DFT results

When Fe8 Hf1 Ti1 Zn2 [P4̄m2] ((1,1) superlattice) is calculated with GGA-PBEsol (remark: doubtful), the formation energy from the elements is -0.2 eV/atom.